Calculated properties

r²SCAN gives Al5Zn3La2 (P-4m2, No. 115) a states at the Fermi level per eV per atom of its element (La 5d) of 0.38, a states at the Fermi level per eV per atom of its element (La 4f) of 0.073, a states at the Fermi level per eV per atom of its element (Zn 3d) of 0.006 and a states at the Fermi level per eV per atom of its element (Al 3p) of 0.16.

r²SCAN gives Sc2WMn3 (C2/m) (remark: metallic, and in good metals electrons carry most of the heat) a bulk over shear modulus of 1.57, a longitudinal sound speed of 4.51 km/s, a transverse sound speed of 2.65 km/s, a mean sound speed of 2.93 km/s, a Debye temperature of 341 K and a minimum lattice thermal conductivity of 0.83 W/(m K).

r²SCAN-L predicts that NiAuO2 (R-3m, No. 166) has a magnetic moment of 0.25 μB per atom.

r²SCAN predicts that IrSi on Si(110), with segregated P has an interface energy of 0.92 J/m².

r²SCAN+rVV10 predicts that the 121Sb Mössbauer resonance in AlSbO3 (R-3, No. 148) has an isomer shift against InSb (Sb) of -2.14 mm/s, a quadrupole coupling (Sb) of 16.53 mm/s, a field gradient Vzz (Sb) of -37.7 ×10²¹ V/m² and a field gradient's asymmetry (Sb) of 0.00.

HSE predicts that In substituting for Al in Mg2AlBiO6 (R3) (1 in 4) has a theoretical widest gap near the Fermi level of 2.961 eV and a theoretical gap between filled and empty levels of 2.869 eV.

r²SCAN predicts that an isolated P solute atom in Nb4N5 (I4/m, No. 87) (remark: it replaces Nb; with a chemical potential of -2.73 eV for the replaced atom) has a heat of solution from its element of 2.05 eV.

r²SCAN gives Y12Co6Si (Im-3) a bulk modulus of 57 GPa.

HSE06 with spin–orbit coupling predicts that positive charge carriers (holes) in lapieite (NiCuSbS3) has a Seebeck coefficient at 300 K (doping 1e+18 per cm³) of 577 μV/K, a Seebeck coefficient at 300 K (doping 1e+19 per cm³) of 380 μV/K, a Seebeck coefficient at 300 K (doping 1e+20 per cm³) of 193 μV/K and a Seebeck coefficient at 300 K (doping 1e+21 per cm³) of 74 μV/K.

r²SCAN+rVV10 predicts that VZrTe4 (P2_1/m, No. 11) has a largest atomic moment of 2.45 μB, a magnetisation of 0.00 T, a size of the spin polarisation at Fermi level of 0.00 % and a lead of parallel spins over the best other order of -42 meV per magnetic atom.

r²SCAN with HSE06 band edges predicts that a Cd-site vacancy (VCd) in ordered Cd0.2Zn0.8Se (R3m, No. 160) (remark: further charges may be stable) has a unpaired electrons (charge 0) of 2, a unpaired electrons (charge -1) of 1 and a unpaired electrons (charge -2) of 0.00.

r²SCAN gives Ga4SrO7 (Pmn2_1, No. 31) a bulk modulus of 37 GPa.

r²SCAN predicts that CrRbP2O5S2 (C2, No. 5) has an electron effective mass of 8.70 electron masses.

r²SCAN+rVV10 predicts that VMn3Se8 (R-3m, No. 166) has a theoretical band gap of 0.00 eV.

HSE gives NbTl3O4 (Imm2, No. 44) a theoretical least direct gap of 3.82 eV, a theoretical band gap with spin-orbit coupling of 3.22 eV and a theoretical least direct gap with spin-orbit coupling of 3.69 eV.

r²SCAN+rVV10 gives CsLaMgI6 (P312) a nearest neighbours (Mg–I) of 2.94 Å, a nearest neighbours (La–I) of 3.17 Å and a nearest neighbours (Cs–I) of 3.76 Å.

r²SCAN+U and HSE06 gives CrFeO3 (R-3, No. 148) a strongest infrared line of 473 cm-1, a strongest infrared line's intensity of 1954 km/mol, a total infrared intensity of 4552 km/mol and a highest polar longitudinal frequency of 702 cm-1.

r²SCAN+rVV10 gives Bi2InRb2Cs (Ibam, No. 72) a mean Bader basin volume (Cs) of 44.1 Å³, a mean Bader basin volume (Rb) of 34.8 Å³, a mean Bader basin volume (In) of 27.8 Å³ and a mean Bader basin volume (Bi) of 63.6 Å³.

r²SCAN predicts that TaTiN (P4/nmm, No. 129) has a phonon-limited resistivity at 300 K of 33.0 μΩ cm.

r²SCAN gives Rb2SeO3 (P321, No. 150) an electrons per atom (filled shells, Rb 4p) of 6.0, a band centre from the valence band top (filled shells, Rb 4p) of -9.31 eV, an electrons per atom (filled shells, Se 4p) of 2.2, a band centre from the valence band top (filled shells, Se 4p) of -4.36 eV, an electrons per atom (filled shells, O 2p) of 5.0 and a band centre from the valence band top (filled shells, O 2p) of -1.94 eV.

r²SCAN with spin–orbit coupling gives Sr2SnSe3 (Immm) a undoped Seebeck coefficient (900 K) of -307 μV/K.

r²SCAN predicts that PtPd5 (Cmmm, No. 65) has a states at Fermi level with spin-orbit coupling of 1.63 per eV per atom.

GGA-PBEsol gives the (0 0 1) face of AlTa2O6 (P4_2/mnm, No. 136) (8.9 Å film) a surface energy of 2.18 J/m².

r²SCAN predicts that the (0 1 0) face of Zn2MoHf3 (Cmmm, No. 65) has a surface energy of 1.97 J/m².

r²SCAN+U predicts that CoBiBa2O5 (P2_1, No. 4) has a magnetic moment of 0.00 μB per atom.

r²SCAN gives the (01-12) face of CsTiWO8As (P3, No. 143) a surface energy of 0.39 J/m².

r²SCAN+rVV10 gives ErBa3Sb3 (C2/c, No. 15) a distance to the next valence band of 0.51 eV.

r²SCAN+rVV10 gives HgBi2 (C2/c) a states at the Fermi level of 0.38 per eV per atom.

r²SCAN gives indium phosphate (Pnma, No. 62) (at 600 K) a lattice thermal conductivity within one 100 nm grain (a) of 1.9 W/(m K), a lattice thermal conductivity within one 100 nm grain (b) of 2.0 W/(m K) and a lattice thermal conductivity within one 100 nm grain (c) of 1.6 W/(m K).

r²SCAN predicts that PdMg4Y5 (P4/mmm, No. 123) has a mean Bader basin volume (Y) of 22.0 Å³, a mean Bader basin volume (Mg) of 29.7 Å³ and a mean Bader basin volume (Pd) of 33.8 Å³.

r²SCAN gives VFeRbSe3 (P2_1/m, No. 11) a field gradient Vzz (Rb) of -4.66 ×10²¹ V/m², a field gradient's asymmetry (Rb) of 0.53, a quadrupole coupling size (Rb) of 15.0 MHz, a highest NQR line (Rb) of 7.86 MHz, a field gradient Vzz (Fe) of 2.04 ×10²¹ V/m² and a field gradient's asymmetry (Fe) of 0.98.

r²SCAN predicts that GaFe6Ta (P4/mmm, No. 123) (-3% uniaxial strain along [001]) has a magnetic moment of 1.53 μB per atom.